Calculated properties

At the LAK level, NbBi [I41md] shows a unit cell volume (Z = 4) of 195.1 Å³.

At the MACE-MPA-0 (machine-learned potential) level, GaPO4 [I-4] shows a unit cell volume (Z = 2) of 192.2 Å³.

According to HSE, melilite-type Ba2MnSi2O7 has a unit cell volume (24 atoms) of 375.6 Å³.

At the GGA-PBE level, Cd5S4Se [Immm] shows a unit cell volume of 428.5 Å³, a number of formula units Z of 2 and a volume per atom of 21.42 Å³.

At the GGA-PBEsol level, ScBiO3 [Cc] shows a unit cell volume (40 atoms) of 540.4 Å³.

At the r²SCAN level, TiRuAgPt [Pmmm] shows a unit cell volume (Z = 1) of 60.14 Å³.

According to r²SCAN, post-perovskite CaSnO3 has a unit cell volume of 243.6 Å³ and a number of formula units Z of 4.

According to r²SCAN, LaCoO3 [Pnma] has a unit cell volume (20 atoms) of 220.6 Å³ and a volume per atom of 11.03 Å³.

According to vdW-DF3-opt2, Zr3Ti3Ge2P [P-62m] has a unit cell volume (9 atoms) of 155.4 Å³ and a volume per atom of 17.26 Å³.

According to r²SCAN, MnNiAs [Pnma] has a unit cell volume (Z = 4) of 166.3 Å³.

At the GGA-PBE level, wurtzite BAs [P63mc] shows a unit cell volume of 55.68 Å³ and a number of formula units Z of 2.

At the GGA-PBEsol level, chalcopyrite CdGeAs2 shows a unit cell volume of 399.7 Å³, a number of formula units Z of 4 and a volume per atom of 24.98 Å³.

At the HSE level, Fe3GaN [Cmcm] (remark: doubtful) shows a unit cell volume (20 atoms) of 245.3 Å³ and a volume per atom of 12.27 Å³.

According to LDA, alpha-Ge3N4 has a unit cell volume (28 atoms) of 342.2 Å³ and a volume per atom of 12.22 Å³.

According to SevenNet-l3i5 (machine-learned potential), CrRuP [Pnma] has a unit cell volume of 157.4 Å³ and a number of atoms in the cell of 12.

According to r2SCAN+rVV10, BaAs2P [P-1] has a unit cell volume of 211.0 Å³, a number of formula units Z of 2 and a volume per atom of 26.38 Å³.